{"formula": "SrB2C6", "sg": "P6/mmm, hexagonal", "xc": "DFT (r2SCAN)", "unit cell volume (Z = 1) [Å³]": 112.1, "volume per atom [Å³]": 12.46}
{"formula": "Au2ZrMgSi2", "sg": "P-6m2, hexagonal", "xc": "DFT (PBEsol)", "unit-cell volume (6 atoms) [Å³]": 103.2, "volume per atom [Å³]": 17.19}
{"formula": "RuCoZr2", "sg": "Fm-3m, cubic", "xc": "DFT (r2SCAN)", "cell volume V [Å³]": 272.3, "number of formula units Z": 4}
{"formula": "In2CuPdAu2", "sg": "P-4m2, tetragonal", "xc": "DFT (PBEsol)", "unit cell volume (Z = 1) [Å³]": 117.6}
{"formula": "PdRbCsC2", "sg": "P3m1, trigonal", "xc": "OFR2", "conventional cell volume [Å³]": 136.2, "number of atoms in the cell": 5}
{"formula": "Pd6Sc2B", "sg": "Fm-3m, cubic", "xc": "DFT (LDA)", "unit-cell volume (36 atoms) [Å³]": 513.0}
{"formula": "AlScF6", "sg": "R-3, rhombohedral", "xc": "DFT (r2SCAN)", "cell volume V (hexagonal axes) [Å³]": 310.8, "number of atoms in the cell": 24}
{"formula": "NiCo7", "sg": "P-6m2, hexagonal", "xc": "MACE-MPA-0 (machine-learned potential)", "unit-cell volume [Å³]": 87.06, "number of atoms in the cell": 8}
{"formula": "Au3Y", "sg": "P6_3/mmc, hexagonal", "xc": "DFT (r2SCAN)", "cell volume (Z = 2) [Å³]": 160.5}
{"formula": "AlAuNb", "sg": "P6_3/mmc, hexagonal", "xc": "DFT (r2SCAN)", "cell volume [Å³]": 100.2, "number of atoms in the cell": 6}
{"formula": "GaAc2N2", "sg": "Cmcm, orthorhombic", "xc": "DFT (r2SCAN)", "unit cell volume [Å³]": 409.2, "number of atoms in the cell": 20}
{"formula": "L10 MnNi", "sg": "P4/mmm", "xc": "hybrid DFT (HSE06)", "cell volume [Å³]": 25.73, "number of formula units Z": 1, "volume per atom [Å³]": 12.86}
{"formula": "HfCd2", "sg": "Fd-3m", "xc": "DFT (r2SCAN)", "unit cell volume (Z = 8) [Å³]": 496.5}
{"formula": "Sr7Co2O10", "sg": "Imm2", "xc": "DFT (r2SCAN)", "unit cell volume [Å³]": 559.4, "number of formula units Z": 2}
{"formula": "Bi4SOSe2Cl4", "sg": "Cm, monoclinic", "xc": "MACE-MPA-0+D3(BJ) (machine-learned potential)", "remark": "doubtful: it relaxed to a cell whose proportions differ from the given one's by over 8%", "volume of the conventional unit cell (Z = 2) [Å³]": 647.0}
{"formula": "GaNi2Pt", "sg": "I-4m2, tetragonal", "xc": "DFT (PBEsol)", "unit cell volume (Z = 2) [Å³]": 98.66, "volume per atom [Å³]": 12.33}
{"formula": "GaZn2AuLa", "sg": "Imm2, orthorhombic", "xc": "DFT (r2SCAN)", "unit cell volume (Z = 2) [Å³]": 201.0}
{"formula": "TiSrO3", "sg": "P4mm, tetragonal", "xc": "DFT (PBE)", "volume of the unit cell [Å³]": 61.61, "number of atoms in the cell": 5, "volume per atom [Å³]": 12.32}
{"formula": "TiLiNaF6", "sg": "P312, trigonal", "xc": "MS0", "volume of the conventional unit cell [Å³]": 102.1, "number of atoms in the cell": 9}
{"formula": "Cs2TeCl4Br2", "sg": "I4/mmm, tetragonal", "xc": "PET-MAD-S 1.6 (machine-learned potential)", "unit cell volume (18 atoms) [Å³]": 616.0, "volume per atom [Å³]": 34.22}
{"formula": "Ir4RhCa2B4", "sg": "Fmmm, orthorhombic", "xc": "DFT (r2SCAN)", "unit-cell volume (Z = 4) [Å³]": 607.6}
{"formula": "Pd12FeTi3", "sg": "P4/mmm, tetragonal", "xc": "DFT (r2SCAN)", "unit cell volume (16 atoms) [Å³]": 234.9}
{"formula": "TaO2", "sg": "P-3m1, trigonal", "xc": "HSE06+D3(BJ)", "unit cell volume (3 atoms) [Å³]": 36.17}
{"formula": "AgZr", "sg": "Pm-3m, cubic", "xc": "EAM (force field)", "unit cell volume (2 atoms) [Å³]": 40.41}
{"formula": "Al2BeSiO6", "sg": "Pna2_1, orthorhombic", "xc": "DFT (r2SCAN)", "volume of the unit cell [Å³]": 322.8, "number of atoms in the cell": 40, "volume per atom [Å³]": 8.070}
{"formula": "rock-salt PbPo", "xc": "optB86b-vdW", "volume of the unit cell [Å³]": 292.0, "number of atoms in the cell": 8, "volume per atom [Å³]": 36.50}
{"formula": "Ga2SeTe2", "sg": "R3m, rhombohedral", "xc": "r2SCAN+rVV10", "volume of the unit cell (hexagonal axes) [Å³]": 766.8, "number of atoms in the cell": 30}
{"formula": "MoMn2MgO6", "sg": "Ibca, orthorhombic", "xc": "r2SCAN+U", "volume of the conventional unit cell (80 atoms) [Å³]": 878.4}
{"formula": "Ti6CN5", "sg": "P-3m1, trigonal", "xc": "hybrid DFT (HSE06)", "cell volume [Å³]": 113.0, "number of formula units Z": 1, "volume per atom [Å³]": 9.416}
{"formula": "WCaSr2O6", "sg": "I4/m, tetragonal", "xc": "DFT (PBEsol)", "unit cell volume (20 atoms) [Å³]": 274.4}
{"formula": "BAlN2", "sg": "P-4m2, tetragonal", "xc": "MACE-MPA-0+D3(BJ) (machine-learned potential)", "unit-cell volume (Z = 1) [Å³]": 31.89}
{"formula": "NbP", "sg": "I41md", "xc": "DFT (LDA)", "volume of the unit cell (8 atoms) [Å³]": 122.1}